crystal	symmetry	system	theory	result
Ni0.875Zn0.125WO4	#13	chemically disordered alloy	r²SCAN+U	average Ni–O bond length 2.07 Å; average Zn–O bond length 2.09 Å
Nb0.25Ta0.75S2	#194	chemically disordered alloy	r²SCAN+rVV10	average Nb–S bond length 2.48 Å; average Ta–S bond length 2.47 Å
Hf0.65Zr0.35Se3	P21/m	random alloy	r²SCAN+rVV10	average Hf–Se bond length 2.76 Å; average Zr–Se bond length 2.78 Å
Mo(Se0.375S0.625)2	#194	chemically disordered alloy	r²SCAN+rVV10	average Mo–Se bond length 2.52 Å; average Mo–S bond length 2.41 Å
Mo0.625Cr0.375Te2	#194	chemically disordered alloy	r²SCAN+rVV10	average Mo–Te bond length 2.73 Å; average Cr–Te bond length 2.69 Å
BaMo0.5Zr0.5(PO4)2	#2	chemically disordered alloy	r²SCAN+U	average Mo–O bond length 2.03 Å; average Zr–O bond length 2.08 Å
GdTi0.625Ga0.375O3	#62	chemically disordered alloy	r²SCAN+U	average Ti–O bond length 2.05 Å; average Ga–O bond length 2.00 Å
Gd0.125Bi0.875VO4	#141	chemically disordered alloy	DFT (r2SCAN)	average Gd–O bond length 2.41 Å; average Bi–O bond length 2.45 Å
CdZnSe (Cd fraction 0.114)	#216	chemically disordered alloy	r²SCAN+rVV10	average Cd–Se bond length 2.61 Å; average Zn–Se bond length 2.45 Å
ScS0.733P0.267	#225	chemically disordered alloy	DFT (r2SCAN)	average Sc–S bond length 2.63 Å; average Sc–P bond length 2.59 Å
AgAl(Te0.25S0.75)2	#122	chemically disordered alloy	r²SCAN+rVV10	average Ag–Te bond length 2.77 Å; average Ag–S bond length 2.57 Å; average Al–Te bond length 2.58 Å; average Al–S bond length 2.27 Å